Calculated properties

When Ba₂CoZnN (P4/mmm) is calculated with SevenNet-l3i5 (machine-learned potential), the conventional cell volume (5 atoms) is 124.6 Å³.
When ZnPt₂In (Pmm2) is calculated with DFT (r2SCAN), the cell volume V is 64.18 Å³ and the number of formula units Z is 1.
When CoPSe (P2₁/c) is calculated with hybrid DFT (HSE06), the conventional cell volume is 176.1 Å³, the number of atoms in the cell is 12 and the volume per atom is 14.67 Å³.
We ran MACE-MPA-0 (machine-learned potential) on ZnWF6 (R-3) and found that its unit cell volume (hexagonal axes, 24 atoms) is 354.9 Å³.
We ran r²SCAN+U+rVV10 on TiSnO₂ (R-3m) and found that its unit cell volume (hexagonal axes, Z = 6) is 349.4 Å³.
We ran DFT-PBEsol on ordered Si₁.₅Ge₀.₅C₃ (Cm) and found that its unit cell volume (20 atoms) is 196.5 Å³ and its volume per atom is 9.827 Å³.
When Hf₂IrAuGe₂ (P2₁/m) is calculated with DFT (r2SCAN), the unit cell volume is 205.2 Å³ and the number of formula units Z is 2.
When SiGe (P3m1) is calculated with DFT-PBEsol, the conventional cell volume (12 atoms) is 255.6 Å³.
We ran DFT-PBEsol on Ni₂PtFe (P4/mmm) and found that its unit-cell volume is 47.83 Å³, its number of formula units Z is 1 and its volume per atom is 11.96 Å³.
When ordered CrMn₂Ge₀.₅Si₀.₅C (Amm2) is calculated with DFT (r2SCAN), the volume of the unit cell (20 atoms) is 233.2 Å³.
We ran hybrid DFT (HSE06) on ScNb₃O₆ (P-62m) and found that its cell volume V (10 atoms) is 118.6 Å³.
When Ca₄PAsI₂ (P2/m) is calculated with DFT-PBEsol, the unit-cell volume (Z = 1) is 233.3 Å³.
We ran SevenNet-l3i5 (machine-learned potential) on Rb2SnF6 (P-3m1) and found that its unit-cell volume is 163.4 Å³ and its number of formula units Z is 1.
We ran DFT (r2SCAN) on LuIn₃O₆ (R-3) and found that its unit-cell volume (hexagonal axes, 60 atoms) is 780.6 Å³.
When ordered Al₀.₁₂₅In₀.₁₂₅Ga₀.₇₅As (I-42m) is calculated with DFT (LDA), the unit cell volume (32 atoms) is 728.1 Å³ and the volume per atom is 22.75 Å³.
When Sc8MgC5 (C2/m) is calculated with DFT (r2SCAN), the cell volume V (Z = 2) is 471.2 Å³.